{"compound": "HgMgO₂", "space_group": "#15", "method": "r²SCAN", "optical permittivity ε_opt": 4.85, "ε_ionic": 5.11, "refractive index": 2.20, "birefringence δ": 0.300, "sub-bandgap reflectance": 0.141, "electronic polarisability [Å³ per formula unit]": 6.99}
{"compound": "AgNi2AlO4", "space_group": "I-42m", "system": "on the lattice of AgZn2AlO4", "method": "PBEsol+DMFT", "largest persistent d-electron local moment in the paramagnet [Bohr magnetons]": 1.922, "max. instantaneous d moment [Bohr magnetons]": 1.948}
{"compound": "Cs2AgNbSe4", "space_group": "Fddd", "system": "Nb 3d5/2 core level", "method": "HSE06", "core-level binding energy referenced to the VBM [eV]": 202.80}
{"compound": "HInSe₂", "space_group": "#160", "method": "PBEsol", "remark": "doubtful", "orientationally averaged electronic relative permittivity εr,∞": 7.802, "isotropically averaged refractive index n(λ → ∞)": 2.793}
{"compound": "germanium monosulfide", "space_group": "#11", "system": "excess electron self-trapped as a small polaron", "method": "r2SCAN+rVV10", "remark": "The perfect crystal gains by a distortion that a defect or a carrier set off in another calculation, so it is probably unstable at 0 K, and these numbers are for the undistorted form; no self-trapped carrier was found", "polaron binding energy [eV]": 0.00}
{"compound": "sodium hydrogen selenide", "space_group": "#11", "system": "under +2.25% shear between [001] and [010]", "method": "optB86b-vdW", "effective mass of electrons [m_e]": 0.27}
{"compound": "Fe5Pt4Pd", "space_group": "Pmmm", "system": "at 4 GPa", "method": "r²SCAN", "near-Fermi-level density of states (DOS, window half-width ≈ 0.2 eV) [states/eV per atom]": 0.565, "spin polarization ratio near the Fermi energy [%]": -53.74, "max. atomic spin moment ms [Bohr magnetons]": 3.327}
{"compound": "Sc2MgAu4Zn", "space_group": "R-3m", "method": "r²SCAN", "3d-projected electron count per Sc site in the occupied bands": 2.0, "scandium 3d band centre (filled states only, Fermi level at zero) [eV]": -2.55, "5d-projected electron count per Au site in the occupied bands": 9.7, "gold 5d band centre (filled states only, Fermi level at zero) [eV]": -5.09, "3d-projected electron count per Zn site in the occupied bands": 10, "zinc 3d band centre (filled states only, Fermi level at zero) [eV]": -7.50}
{"compound": "amorphous Ge32As14Se54", "method": "r2SCAN with HSE06's shift", "remark": "a learned potential made the glass; this method failed a lab check: Tauc gap, between like materials", "calculated optical band gap (Tauc) [eV]": 1.407}
{"compound": "Fr2CrS2", "space_group": "Ibam", "method": "r2SCAN+rVV10", "effective hole mass along the crystallographic c axis [m_e]": 4.0, "hole effective mass along [100] [m_e]": 7.8, "hole effective mass along b [m_e]": 33}
{"compound": "Bi2Ga4O9", "space_group": "Pbam", "system": "(100) surface, ending in Bi over GaO, from the bulk band edges", "method": "r²SCAN", "VBM depth below vacuum [eV]": 5.44}
{"compound": "La6BiSb2Se3", "space_group": "C2/m", "method": "r2SCAN+rVV10", "absolute value of the nuclear quadrupole coupling constant of antimony [MHz]": 23.2, "frequency of the uppermost Sb NQR line [MHz]": 6.94}